First-principles data

According to r2SCAN meta-GGA, Y4RuAg3 in #123 has a D(EF) of 0.67 per eV per atom.
At the r2SCAN meta-GGA level, V2ZnGa in #123 shows a D(EF) of 0.33 per eV per atom.
According to r2SCAN meta-GGA, WMoC2 in Pmm2 has a D(EF) of 0.17 per eV per atom.
According to r2SCAN meta-GGA, Ta5Cr4Mn in #123 has a D(EF) of 0.64 per eV per atom.
According to r2SCAN meta-GGA, ScTi5Ir6 in #71 has a D(EF) of 0.86 per eV per atom.
According to r²SCAN+rVV10, HfBi in #59 has a D(EF) of 0.38 per eV per atom.
According to r2SCAN meta-GGA, Ca3Au2 in #127 has a D(EF) of 0.68 per eV per atom.
According to r2SCAN meta-GGA, CoRhGa2 in #123 has a D(EF) of 0.34 per eV per atom.
At the r2SCAN meta-GGA level, Mg6Pd10Cu in #162 shows a D(EF) of 0.30 per eV per atom.
According to r2SCAN meta-GGA, LiRhAl2 in #225 has a D(EF) of 0.35 per eV per atom.
At the r2SCAN meta-GGA level, Y3Cu4Ge2Si2 in #71 shows a D(EF) of 0.20 per eV per atom.
According to r2SCAN meta-GGA, Ba6IrCu2 in #58 has a D(EF) of 0.54 per eV per atom.
According to r2SCAN meta-GGA, Li3Ce2PaSe6 in #12 has a D(EF) of 0.45 per eV per atom.
At the r2SCAN meta-GGA level, YbOs2P2 in #139 shows a D(EF) of 0.46 per eV per atom.
At the r²SCAN+rVV10 level, SbAs (antimony arsenide) in #166 shows a D(EF) of 0.069 per eV per atom.
According to r2SCAN meta-GGA, Hf2ZrSn in P4/mmm has a D(EF) of 0.81 per eV per atom.
According to r2SCAN meta-GGA, MgRhTe in #216 has a D(EF) of 0.49 per eV per atom.
According to r2SCAN meta-GGA, SrCu2Zn in #59 has a D(EF) of 0.47 per eV per atom.
According to r2SCAN meta-GGA, Ce2CuMnS5 in #36 has a D(EF) of 0.91 per eV per atom.
At the r²SCAN+rVV10 level, Y8CN3 in #166 shows a D(EF) of 0.51 per eV per atom.
At the r2SCAN meta-GGA level, Ca3Ir2Zn in #167 shows a D(EF) of 0.36 per eV per atom.
According to r2SCAN meta-GGA, Y2Zn2Al3 in Cmcm has a D(EF) of 0.32 per eV per atom.
According to r2SCAN meta-GGA, Au3GaSn in P21/m has a D(EF) of 0.34 per eV per atom.
At the r2SCAN meta-GGA level, La3Pt2Ga3 in #63 shows a D(EF) of 0.66 per eV per atom.
According to r2SCAN meta-GGA, Zr2Cr3Fe in #12 has a D(EF) of 0.67 per eV per atom.
According to r2SCAN meta-GGA, Zr2Fe2In in #65 has a D(EF) of 0.58 per eV per atom.
At the r2SCAN meta-GGA level, ZrFe6Sn6 in #191 shows a D(EF) of 0.23 per eV per atom.
According to r2SCAN meta-GGA, Ga3Ge in #221 has a D(EF) of 0.37 per eV per atom.
According to r2SCAN meta-GGA, CaGaGe3 in #11 has a D(EF) of 0.20 per eV per atom.
According to r2SCAN meta-GGA, BaAg2In3 in #63 has a D(EF) of 0.26 per eV per atom.
According to r2SCAN meta-GGA, Ti3FeCo2 in #123 has a D(EF) of 0.48 per eV per atom.
According to r2SCAN meta-GGA, Ti2FeIr2AgAl2 in P-4m2 has a D(EF) of 0.44 per eV per atom.